| compound | space group | method | result |
|---|---|---|---|
| CrTiN2 | R-3m | r2SCAN + SOC | orbital moments (spins along c, Ti) -0.005 μB; orbital moments (spins along a, Ti) -0.008 μB |
| CuMnSeS | R3m | r2SCAN + SOC | orbital moments (spins along b, Cu) 0.006 μB |
| LaV₂Ge₂ | I4/mmm | r2SCAN + SOC | orbital moments (spins along c, V) -0.035 μB; orbital moments (spins along a, V) -0.034 μB |
| CrNiPd₂ | P4/mmm | r2SCAN + SOC | orbital moments (spins along c, Ni) 0.053 μB; orbital moments (spins along c, Pd) 0.007 μB; orbital moments (spins along a, Ni) 0.059 μB; orbital moments (spins along a, Pd) 0.006 μB |
| LaSc2Fe | P4/mmm | r2SCAN + SOC | orbital moments (spins along c, Sc) -0.001 μB; orbital moments (spins along a, Sc) -0.003 μB |
| V3Fe | Fm-3m | r2SCAN + SOC | orbital moments (spins along a, Fe) 0.027 μB |
| NaAlVF6 | P-31c | r2SCAN + SOC | orbital moments (spins along c, V) -0.028 μB; orbital moments (spins along a, V) -0.025 μB |
| Mg2VPt9 | P4/mmm | r2SCAN + SOC | orbital moments (spins along c, V) 0.041 μB; orbital moments (spins along a, V) 0.062 μB |
| Zr3Co2Zn9 | Immm | r2SCAN + SOC | orbital moments (spins along c, Co) 0.085 μB; orbital moments (spins along b, Co) 0.079 μB |
| FeCoRhPt | I-4m2 | r2SCAN + SOC | orbital moments (spins along c, Co) 0.071 μB; orbital moments (spins along a, Co) 0.077 μB |
| FeRh₂Ir₉ | P4/mmm | r2SCAN + SOC | orbital moments (spins along c, Fe) 0.089 μB; orbital moments (spins along c, Rh) 0.002 μB; orbital moments (spins along a, Fe) 0.083 μB; orbital moments (spins along a, Rh) -0.013 μB |
| CoAuGe₂ | R-3m | r2SCAN + SOC | orbital moments (spins along c, Co) 0.042 μB |